Calculated properties

According to WC, trigonal NdAuPb in P-3m1, #164 (remark: another spin order may be lower) has a net magnetic moment of 3.75 μB per formula unit.
At the HSEsol level, MnSiN2 in Cm shows a net magnetic moment of 0.00 μB per formula unit.
At the r²SCAN+U level, triclinic Ba3CuV4(PO4)8 in P1, #1 (remark: the magnetic order is undecided) shows a net magnetic moment of 3.00 μB per formula unit.
At the HSE06 level, monoclinic Ag2MgGeS4 in Pc, #7 shows a net magnetic moment of 0.00 μB per formula unit.
At the r²SCAN+rVV10 level, monoclinic Li8(NO3)6(O2) in C2/c, #15 shows a net magnetic moment of 0.00 μB per formula unit.
At the r2SCAN level, Co15Au5N4 in P-3m1 shows a net magnetic moment of 26.29 μB per formula unit.
According to HSE06, trigonal GeV2C2Sn in P3m1, #156 (remark: another spin order may be lower) has a net magnetic moment of 3.92 μB per formula unit.
At the HSE06 level, RaPb3O4 in P-62c shows a net magnetic moment of 0.00 μB per formula unit.